First-principles data

[HSE06 with spin–orbit coupling] SrV2F12 [#115], valence-band holes (remark: The holes are so heavy that they may hop rather than move in bands, which the calculation assumes): thermopower S with 1e+18 carriers/cm³ at 600 K = 899 uV/K, thermopower S with 1e+19 carriers/cm³ at 600 K = 701 uV/K, thermopower S with 1e+20 carriers/cm³ at 600 K = 503 uV/K, thermopower S with 1e+21 carriers/cm³ at 600 K = 310 uV/K
[r2SCAN+rVV10] cubic BaSnO3(100) with a tetragonal HfO2(001) overlayer: interface separation energy = 1.69 J/m^2, minimum distance across the interface d_min = 1.99 Å, interfacial dipole energy = 0.881 eV
[r²SCAN] Mg2Pd3Bi2 [R3m]: absorptive part of the interband relative permittivity at 3 eV = 14, absorptive part of the interband relative permittivity at 5 eV = 6.4
[r2SCAN+rVV10] cubic MgPd(100) with an orthorhombic Cr3C2(001) overlayer: interface separation energy = 3.47 J/m^2, minimum distance across the interface d_min = 2.25 Å, V_CPD = 0.12 eV
[r2SCAN with spin–orbit coupling] TaRuP [#62] (remark: The undoped crystal's own electrons and holes change the coefficient by 10 μV/K or more up to 10²¹ per cm³ at 300 K, up to 10²¹ at 600 K and up to 10²¹ at 900 K, and the second set's often at heavier doping and lower temperature too. Those values, of which some even have their sign reversed, hang on the overlap, and on giving electrons and holes the same relaxation time. r2SCAN can close a real gap. HSE06 gives these bands no gap): Seebeck coefficient S_c of the undoped material at 300 K = 19 uV/K, Seebeck coefficient S_c of the undoped material at 600 K = 25 uV/K, Seebeck coefficient S_c of the undoped material at 900 K = 26 uV/K
[PBEsol] Y2NiCuC [#123]: frequency of the lowest Γ-point optical mode (negative values denote imaginary frequencies) = 56.79 cm^-1, phonon-limited basal-plane resistivity at 300 K = 33.07 μΩ cm, ρ_c (phonon-limited, 300 K) = 14.85 μΩ cm, electron-phonon coupling strength λ = 0.394, electronic mean free path ℓ at 300 K = 5.324 nm
[HSE06] RuCo2GeSi2 [#38], -1% uniaxial strain parallel to [001]: density of electronic states g(E) within roughly 0.2 eV on either side of the Fermi level = 0.197 states/eV per atom, spin polarization near the Fermi level = 23.30 %, max. atomic spin moment m_s = 1.233 μ_B
[r²SCAN] K2CdCr2O8·2H2O [#2]: distance to the convex hull = 0.0 meV/atom, atomisation energy per atom = 4.18 eV atom⁻¹, ρ_calc = 3.09 g cm⁻³
[HSE06] Mg3BiSb [#156]: computed band gap = 0.43 eV
[AM05] CoCuAl6 [#47], neutral point defect Cu_Co, 32-atom supercell: density of electronic states g(E) within roughly 0.4 eV on either side of the Fermi level = 0.434 states/eV per atom
[r2SCAN with HSE06's shift] glassy Sn24.9Al5.3In4.9O65 (remark: a learned potential made the glass): computed Tauc gap energy E_T = 2.428 eV, n(633 nm) = 2.031
[r²SCAN] Y2Rh2In3 [C2/m]: bare conduction-electron plasma energy E_p = 3.90 eV, lowest principal unscreened plasma frequency = 3.40 eV, lowest volume plasmon energy E_p = 12.75 eV, solar absorptance of an opaque sample = 44 %, visible light transmittance of a 10 nm film = 30 %, bandwidth of hyperbolic dispersion = 0.00 eV
[r2SCAN+U] CaFeO2 [#113], (110) facet, half a layer of Fe termination above O: surface energy γ = 1.02 J/m^2
[r2SCAN+U] MnSnMoO6 [#102]: ΔH_f = -1.97 eV atom⁻¹
[r²SCAN] RhAl2 [#227]: average net Bader charge per Rh atom = -3.56 e, average net Bader charge per Al atom = 1.78 e
[r²SCAN] BaCa2Rh [#63]: real part of the dielectric function at 633 nm = -2.1, imaginary part of the dielectric constant at a wavelength of 633 nm = 14
[r2SCAN+rVV10] LiGaI3 [P21/m]: vibrational contribution to the free energy at 50 K = 19 meV/atom, vibrational contribution to the free energy at 100 K = 11 meV/atom, vibrational contribution to the free energy at 200 K = -20 meV/atom, vibrational contribution to the free energy at 298 K = -63 meV/atom, vibrational contribution to the free energy at 600 K = -237 meV/atom, vibrational contribution to the free energy at 1000 K = -527 meV/atom
[r2SCAN+rVV10] cubic PbS(100) with an anti-Ruddlesden-Popper Ca4P2O(001) overlayer: interface separation energy = 0.84 J/m^2, minimum distance across the interface d_min = 2.71 Å, interfacial dipole energy = -0.86 eV
[PBEsol] Fe4CoPd3 [#123]: ΔH_f = -0.01 eV atom⁻¹
[r²SCAN] MnTi2S6 [#164] (remark: the magnetic order is undecided): maximum magnetic moment on an individual atom = 3.06 μ_B, saturation magnetization = 0.20 T, min(E_non-FM) − E_FM = 0.0 meV per magnetic atom
[r²SCAN] CsKMg2SbAs [Imm2]: ΔH_f = -0.78 eV atom⁻¹
[r²SCAN] La2Co2Ge2C [#12]: average net Bader charge per La atom = 1.53 e, average net Bader charge per Co atom = -0.10 e, average net Bader charge per Ge atom = -0.81 e, average net Bader charge per C atom = -1.25 e
[HSE06] CdScS2 [#166]: C13 = 18.49 GPa, C33 = 65.87 GPa, C44 = 6.91 GPa, Voigt-Reuss-Hill Poisson ratio ν_VRH = 0.325, longitudinal sound speed in the polycrystalline material = 3.894 km/s, aggregate shear-wave velocity V_S = 1.983 km/s
[r²SCAN] LiBaB9O15 [#161]: energy separation ΔE to the next valence band = 0.00 eV